Simulation summary

At the r2SCAN meta-GGA level, the Ti-Ta-In compound Ti3TaIn2 [P4/mmm] shows an elastic tensor component C11 of 156 GPa, an elastic tensor component C12 of 107 GPa, an elastic tensor component C13 of 85.9 GPa, an elastic tensor component C33 of 138 GPa, an elastic tensor component C44 of 90.4 GPa and an elastic tensor component C66 of 75.8 GPa.

At the r2SCAN meta-GGA level, palladium tetrafluoride (PdF4) [Fdd2] shows an elastic tensor component C44 of 23.6 GPa, an elastic tensor component C55 of 19.0 GPa and an elastic tensor component C66 of 41.5 GPa.

According to r2SCAN meta-GGA, the niobium cobalt nitride Nb4Co2N [Fd-3m] has an elastic tensor component C11 of 365 GPa, an elastic tensor component C12 of 164 GPa and an elastic tensor component C44 of 105 GPa.

At the r2SCAN meta-GGA level, VPt6Sb [P4/mmm] shows an elastic tensor component C11 of 289 GPa, an elastic tensor component C12 of 181 GPa, an elastic tensor component C13 of 186 GPa, an elastic tensor component C33 of 282 GPa, an elastic tensor component C44 of 55.8 GPa and an elastic tensor component C66 of 84.7 GPa.

According to r2SCAN meta-GGA, PbB4O7 [Pmn21] has an elastic tensor component C44 of 116 GPa, an elastic tensor component C55 of 134 GPa and an elastic tensor component C66 of 129 GPa.

At the r2SCAN meta-GGA level, the hafnium titanium nitride Hf2Ti2N3 [C2/m] shows an elastic tensor component C46 of -10.2 GPa.

According to r2SCAN meta-GGA, MgAlF5 [C2/c] has an elastic tensor component C44 of 20.5 GPa, an elastic tensor component C55 of 84.4 GPa, an elastic tensor component C66 of 31.4 GPa, an elastic tensor component C15 of 64.2 GPa, an elastic tensor component C25 of -18.6 GPa and an elastic tensor component C35 of -13.8 GPa.

According to r2SCAN meta-GGA, Ta2FeRh9 [P4/mmm] has an elastic tensor component C11 of 412 GPa, an elastic tensor component C12 of 197 GPa, an elastic tensor component C13 of 198 GPa, an elastic tensor component C33 of 407 GPa, an elastic tensor component C44 of 186 GPa and an elastic tensor component C66 of 189 GPa.

According to r2SCAN meta-GGA, the Ca-Sc-Sn compound CaScSn2 [Amm2] has an elastic tensor component C44 of 22.0 GPa, an elastic tensor component C55 of 15.8 GPa and an elastic tensor component C66 of 54.8 GPa.

At the r2SCAN+rVV10 level, C11H9N3O2S [P21] shows an elastic tensor component C44 of 7.6 GPa, an elastic tensor component C55 of 6.6 GPa, an elastic tensor component C66 of 14.1 GPa, an elastic tensor component C15 of -2.6 GPa, an elastic tensor component C25 of 3.0 GPa and an elastic tensor component C35 of -3.3 GPa.

At the r2SCAN meta-GGA level, Sc6BiP2S3 [C2/m] shows an elastic tensor component C44 of 80.7 GPa, an elastic tensor component C55 of 52.5 GPa, an elastic tensor component C66 of 51.4 GPa, an elastic tensor component C15 of 10.5 GPa, an elastic tensor component C25 of -6.5 GPa and an elastic tensor component C35 of -5.2 GPa.

At the r2SCAN meta-GGA level, the La-Y-Pd compound La2YPd9 [P4/mmm] shows an elastic tensor component C11 of 181 GPa, an elastic tensor component C12 of 94.7 GPa, an elastic tensor component C13 of 95.9 GPa, an elastic tensor component C33 of 182 GPa, an elastic tensor component C44 of 55.0 GPa and an elastic tensor component C66 of 55.9 GPa.

At the r2SCAN+rVV10 level, C12H10BiCl3N2 [P-1] shows an elastic tensor component C11 of 72.7 GPa, an elastic tensor component C12 of 42.1 GPa, an elastic tensor component C13 of 4.1 GPa, an elastic tensor component C22 of 40.4 GPa, an elastic tensor component C23 of 6.0 GPa and an elastic tensor component C33 of 17.9 GPa.

According to r2SCAN+rVV10, the manganese palladium telluride MnPdTe4 [C2/m] has an elastic tensor component C46 of -10.1 GPa.

At the r2SCAN meta-GGA level, SrSnSi3O9 [P-6c2] shows an elastic tensor component C11 of 184 GPa, an elastic tensor component C12 of 72.9 GPa, an elastic tensor component C13 of 88.3 GPa, an elastic tensor component C33 of 219 GPa and an elastic tensor component C44 of 53.9 GPa.

At the r2SCAN meta-GGA level, the Pt-Au compound PtAu5 [Cmmm] shows an elastic tensor component C44 of 45.0 GPa, an elastic tensor component C55 of 29.6 GPa and an elastic tensor component C66 of 33.6 GPa.

At the r2SCAN+rVV10 level, C9H21Bi [Pc] shows an elastic tensor component C46 of -0.6 GPa.

At the r2SCAN+rVV10 level, ZnSb4(NH3)6S7 [P-1] shows an elastic tensor component C44 of 6.8 GPa, an elastic tensor component C55 of 9.1 GPa, an elastic tensor component C66 of 9.7 GPa, an elastic tensor component C14 of -0.7 GPa, an elastic tensor component C15 of 1.6 GPa and an elastic tensor component C16 of -0.8 GPa.

According to r2SCAN meta-GGA, the strontium yttrium sulfide SrYS2 [R-3m] has an elastic tensor component C11 of 133 GPa, an elastic tensor component C12 of 35.3 GPa, an elastic tensor component C13 of 51.3 GPa, an elastic tensor component C33 of 123 GPa, an elastic tensor component C44 of 64.1 GPa and an elastic tensor component C14 of 22.0 GPa.

At the r2SCAN meta-GGA level, the Sc-Ga-Sn compound Sc5Ga2Sn [I4/mcm] shows an elastic tensor component C11 of 154 GPa, an elastic tensor component C12 of 27.7 GPa, an elastic tensor component C13 of 60.2 GPa, an elastic tensor component C33 of 91.1 GPa, an elastic tensor component C44 of 64.0 GPa and an elastic tensor component C66 of 50.1 GPa.

According to r2SCAN+rVV10, gallium niobate (GaNbO4) [I-4] has an elastic tensor component C16 of -1.8 GPa.

According to r2SCAN meta-GGA, the strontium ruthenium fluoride SrRuF6 [P-1] has an elastic tensor component C11 of 79.7 GPa, an elastic tensor component C12 of 37.9 GPa, an elastic tensor component C13 of 35.5 GPa, an elastic tensor component C22 of 87.6 GPa, an elastic tensor component C23 of 37.2 GPa and an elastic tensor component C33 of 78.9 GPa.

According to r2SCAN meta-GGA, the copper tantalum oxide CuTaO3 [C2/m] has an elastic tensor component C46 of -7.7 GPa.

According to r2SCAN+U, vanadium dioxide (VO2) [Pca21] has an elastic tensor component C11 of 354 GPa, an elastic tensor component C12 of 181 GPa, an elastic tensor component C13 of 146 GPa, an elastic tensor component C22 of 344 GPa, an elastic tensor component C23 of 174 GPa and an elastic tensor component C33 of 402 GPa.

According to r2SCAN+rVV10, Sr5OS4 [I4] has an elastic tensor component C16 of -9.5 GPa.

According to r2SCAN meta-GGA, B2SO6 [Ibam] has an elastic tensor component C44 of 73.2 GPa, an elastic tensor component C55 of 22.8 GPa and an elastic tensor component C66 of 61.3 GPa.

At the r2SCAN+U level, tavorite iron fluorosulfate [C2/c] shows an elastic tensor component C11 of 206 GPa, an elastic tensor component C12 of 37.2 GPa, an elastic tensor component C13 of 74.6 GPa, an elastic tensor component C22 of 63.4 GPa, an elastic tensor component C23 of 20.7 GPa and an elastic tensor component C33 of 154 GPa.

According to r2SCAN meta-GGA, the Gd-Ni-In compound Gd2Ni2In [Cmmm] has an elastic tensor component C44 of 42.1 GPa, an elastic tensor component C55 of 45.6 GPa and an elastic tensor component C66 of 55.2 GPa.

According to r2SCAN meta-GGA, the Zr-Ni-Pt compound ZrNiPt2 [P4/mmm] has an elastic tensor component C11 of 327 GPa, an elastic tensor component C12 of 169 GPa, an elastic tensor component C13 of 168 GPa, an elastic tensor component C33 of 338 GPa, an elastic tensor component C44 of 113 GPa and an elastic tensor component C66 of 131 GPa.

At the r2SCAN meta-GGA level, Er(HSO4)3-II shows an elastic tensor component C46 of -0.5 GPa.

According to r2SCAN+rVV10, C32H36FeN4 [P-1] has an elastic tensor component C45 of 0.6 GPa, an elastic tensor component C46 of -0.9 GPa and an elastic tensor component C56 of -3.3 GPa.

According to r2SCAN meta-GGA, La3Ni7Ru2 [R-3m] has an elastic tensor component C11 of 194 GPa and an elastic tensor component C33 of 199 GPa.